{"formula": "CaCdSi", "sg": "F-43m, #216", "xc": "HSE06", "computed minimum direct energy gap [eV]": 1.50}
{"formula": "ZnO(10-10) with a Rb2O(100) overlayer", "xc": "r2SCAN+rVV10", "work per unit area to separate the interface into two free surfaces [J/m²]": 0.548, "shortest interfacial contact distance [Å]": 2.91}